DFT results

Formula; Space group; Method; Remark; Result
CsNa₂SbSe₂S₂; No. 42; r2SCAN meta-GGA; -; volume of the unit cell (Z = 4) 1009 Å³
Be₂SnSiAs₄; No. 17; r²SCAN+rVV10; -; "volume of the unit cell 326.2 Å³; number of formula units Z 2"
Te2I; C2/m; PET-OMat-S+D3(BJ) (machine-learned potential); -; volume of the unit cell (Z = 4) 456.4 Å³
ZnSe (zinc selenide); No. 59; DFT (PBEsol); -; "volume of the unit cell 293.2 Å³; number of formula units Z 6"
CSi₃; No. 160; SevenNet-0 (machine-learned potential); -; volume of the unit cell (hexagonal axes, Z = 3) 173.7 Å³
ZrTiCoSi2; I-4m2; SevenNet-l3i5 (machine-learned potential); -; "volume of the unit cell 153.0 Å³; number of atoms in the cell 10; volume per atom 15.30 Å³"
TiCoGe; Pnma; HSE06 hybrid DFT; -; "volume of the unit cell 161.1 Å³; number of atoms in the cell 12"
Sc₃Ga₂N₅; No. 139; DFT (PBEsol); -; "volume of the unit cell 210.5 Å³; number of atoms in the cell 20"
Ti₂RePd; No. 225; DFT (PBE); -; "volume of the unit cell 246.6 Å³; number of formula units Z 4; volume per atom 15.41 Å³"
PbIn₁₅O₂₄; No. 3; HSE06 hybrid DFT; -; "volume of the unit cell (Z = 2) 1058 Å³; volume per atom 13.22 Å³"
KAuF₄ (potassium tetrafluoroaurate); No. 140; DFT (PBE); -; "volume of the unit cell 447.1 Å³; number of formula units Z 4"
Cs₂HgGeS₄; No. 5; r2SCAN meta-GGA; -; "volume of the unit cell 501.8 Å³; number of atoms in the cell 16"
Cd₃Ga₃Te₂SeI₃; No. 157; PET-OMat-S+D3(BJ) (machine-learned potential); -; volume of the unit cell (12 atoms) 382.4 Å³
GaAs (gallium arsenide); No. 58; r²SCAN+rVV10; -; "volume of the unit cell 187.6 Å³; number of formula units Z 4"
zinc-blende cadmium selenide; No. 216; DFT (PBEsol); -; volume of the unit cell (Z = 4) 225.9 Å³
cubic cesium strontium chloride; No. 221; r²SCAN+rVV10; -; "volume of the unit cell 177.8 Å³; number of formula units Z 1"
BaMg2Cl6; P-31m; r2SCAN meta-GGA; -; volume of the unit cell (Z = 1) 246.2 Å³
CrRu₂MgZn; No. 59; SevenNet-0 (machine-learned potential); -; "volume of the unit cell 279.5 Å³; number of atoms in the cell 20"
In₆AlAs₆Bi; No. 160; r2SCAN meta-GGA; -; "volume of the unit cell (hexagonal axes) 1217 Å³; number of formula units Z 3"
Sc₄CAs₂; No. 139; WC; -; volume of the unit cell (Z = 2) 256.7 Å³
Au₂In₃Sn; No. 160; DFT (PBEsol); -; "volume of the unit cell (hexagonal axes) 425.9 Å³; number of formula units Z 3; volume per atom 23.66 Å³"
MgSnO₂; No. 107; r2SCAN meta-GGA; -; "volume of the unit cell 135.6 Å³; number of atoms in the cell 8"
CaNi₂Ge₂; No. 139; r2SCAN meta-GGA; -; volume of the unit cell (10 atoms) 163.6 Å³
HfNi₇; No. 187; HSE06 hybrid DFT; doubtful: the cell isn't fully relaxed; "volume of the unit cell 97.26 Å³; number of atoms in the cell 8; volume per atom 12.16 Å³"